First-principles data

TiSnVS$_6$ [P-31c, No. 163] was studied in r2SCAN+rVV10, where its formation energy equals -1.00 eV per atom. Within DFT-HSE06, Ir5Al [P4/mmm] is found to have a formation energy of 0.04 eV per atom. Within DFT-r2SCAN, Sr$_3$Cu$_2$Si$_3$ [Amm2, No. 38] is found to have a formation energy of -0.31 eV per atom. AcVO$_3$ [Pm-3m, No. 221] was studied in DFT-r2SCAN, where its formation energy equals -3.28 eV per atom. Na$_6$IrO$_6$(O$_2$) [P-1, No. 2] was studied in DFT-r2SCAN, where its formation energy equals -1.29 eV per atom. Within r2SCAN+D4, YCBr [C2/m, No. 12] is found to have a formation energy of -1.24 eV per atom. Within vdW-DF3-opt2, Hg$_2$Zn$_4$S$_3$Se$_3$ [P3m1, No. 156] is found to have a formation energy of -0.54 eV per atom. RaWO4 [I41/a] was studied in DFT-r2SCAN, where its formation energy equals -2.83 eV per atom. Na$_2$Sr$_2$TeO$_6$ [C2/m, No. 12] was studied in DFT-r2SCAN, where its formation energy equals -2.11 eV per atom. Within PET-OMat-S (machine-learned potential), Ga$_2$Al$_2$AsBi$_3$ [P3m1, No. 156] is found to have a formation energy of 0.03 eV per atom. ZnIn4 [I4/m] was studied in DFT-r2SCAN, where its formation energy equals 0.08 eV per atom. Within DFT-r2SCAN, PrCuAl$_3$ [I4mm, No. 107] is found to have a formation energy of -0.51 eV per atom. Within r2SCAN+rVV10, Ba$_2$BiAs$_2$ [Immm, No. 71] is found to have a formation energy of -1.07 eV per atom. Within PET-MAD-S 1.6 (machine-learned potential), In$_5$AlP$_6$ [P3m1, No. 156] is found to have a formation energy of -0.41 eV per atom. Within DFT-r2SCAN, ScCr$_2$Co [Cm, No. 8] is found to have a formation energy of 0.15 eV per atom. ScHfCo$_2$ [P4/mmm, No. 123] was studied in DFT-r2SCAN, where its formation energy equals -0.38 eV per atom. MgCo$_2$SbO$_6$ [R3, No. 146] was studied in r2SCAN+U, where its formation energy equals -1.78 eV per atom. Y3NTe3 [Imm2] was studied in r2SCAN+rVV10, where its formation energy equals -1.71 eV per atom. Within r2SCAN+rVV10, a random alloy of Bi2Ge0.25Mn0.75Te4 [R-3m] is found to have a formation energy of -0.31 eV per atom. C$_{16}$H$_{14}$BN$_6$Tl [P2$_1$, No. 4] was studied in r2SCAN+rVV10, where its formation energy equals 0.00 eV per atom. Within DFT-r2SCAN, Ti$_5$Fe$_4$Cu [P4/mmm, No. 123] is found to have a formation energy of -0.19 eV per atom. CsSrP [P4/nmm, No. 129] was studied in r2SCAN+rVV10, where its formation energy equals -0.93 eV per atom. Within DFT-r2SCAN, Y$_3$Ge$_2$Sb [Pmmn, No. 59] is found to have a formation energy of -1.06 eV per atom. Y4In2O [P21/m] was studied in DFT-PBEsol, where its formation energy equals -1.20 eV per atom. Within DFT-r2SCAN, Sc$_3$Ga$_5$O$_{12}$ [Ia-3d, No. 230] is found to have a formation energy of -2.70 eV per atom. Rb$_2$ZnF$_6$ [Fm-3m, No. 225] was studied in DFT-r2SCAN, where its formation energy equals -2.26 eV per atom. Within DFT-r2SCAN, Nb$_6$NiC$_4$ [Cmcm, No. 63] is found to have a formation energy of -0.60 eV per atom. Within r2SCAN+rVV10, C6H18Cl4CoN2 [P-1] is found to have a formation energy of -0.43 eV per atom. Within r2SCAN+rVV10, Ti$_3$NbMn$_4$ [Fmmm, No. 69] is found to have a formation energy of -0.10 eV per atom. Within DFT-r2SCAN, Li2SrTiS4 [No. 121] is found to have a formation energy of -1.74 eV per atom. Sc$_5$NiAu$_4$ [P4/mmm, No. 123] was studied in DFT-r2SCAN, where its formation energy equals -0.77 eV per atom. Rb$_2$InLuS$_4$ [P2/m, No. 10] was studied in DFT (LDA) (remark: doubtful: it includes the strain energy of another functional's geometry), where its formation energy equals -1.46 eV per atom.